{"formula": "stishovite (SiO2)", "sg": "P42/mnm", "case": "neutral O vacancy, 24-atom cell", "xc": "r²SCAN", "mean outward displacement of first-shell atoms from the defect site [Å]": -0.046, "maximum atomic displacement in the host lattice [Å]": 0.080}
{"formula": "Ge7C", "sg": "P-43m, no. 215", "case": "V_C⁰ defect, 32-atom cell", "xc": "PBEsol", "mean outward displacement of first-shell atoms from the defect site [Å]": -0.206, "maximum atomic displacement in the host lattice [Å]": 0.206}
{"formula": "Al2AsSb", "sg": "P-4m2, no. 115", "case": "V_Al⁰ defect (next to 2 As and 2 Sb), 32-atom cell", "xc": "PBE", "mean outward displacement of first-shell atoms from the defect site [Å]": -0.224, "maximum atomic displacement in the host lattice [Å]": 0.319}
{"formula": "AlGa2P3", "sg": "I-4m2, no. 119", "case": "V_Al⁰ defect, 30-atom cell", "xc": "PBEsol", "mean outward displacement of first-shell atoms from the defect site [Å]": -0.204, "maximum atomic displacement in the host lattice [Å]": 0.208}
{"formula": "In3GaP4", "sg": "R3m", "case": "neutral In vacancy (site 2 of 3), 32-atom cell", "xc": "PBEsol", "mean outward displacement of first-shell atoms from the defect site [Å]": -0.196, "maximum atomic displacement in the host lattice [Å]": 0.255}
{"formula": "L12 AuCu3", "sg": "Pm-3m, no. 221", "case": "Au_Cu⁰ defect, 32-atom cell", "xc": "PBEsol", "mean outward displacement of first-shell atoms from the defect site [Å]": 0.053, "maximum atomic displacement in the host lattice [Å]": 0.077}
{"formula": "Cd5HgS2Se4", "sg": "P3m1, no. 156", "case": "V_S⁰ defect (next to 4 Cd), 36-atom cell", "xc": "PBE", "mean outward displacement of first-shell atoms from the defect site [Å]": -0.029, "maximum atomic displacement in the host lattice [Å]": 0.746}
{"formula": "W2Mo2SeTe7", "sg": "P3m1, no. 156", "case": "V_Mo⁰ defect (site 2 of 2), 36-atom cell", "xc": "rev-vdW-DF2", "mean outward displacement of first-shell atoms from the defect site [Å]": -0.087, "maximum atomic displacement in the host lattice [Å]": 0.104}
{"formula": "Sc3In2N5", "sg": "C2/m", "case": "neutral In-on-Sc antisite (site 2 of 2), 30-atom cell", "xc": "PBEsol", "mean outward displacement of first-shell atoms from the defect site [Å]": 0.044, "maximum atomic displacement in the host lattice [Å]": 0.055}
{"formula": "Sb4SeTe5", "sg": "P1, no. 1", "case": "V_Te⁰ defect (site 5 of 5), 30-atom cell", "xc": "PBE", "mean outward displacement of first-shell atoms from the defect site [Å]": -0.097, "maximum atomic displacement in the host lattice [Å]": 0.544}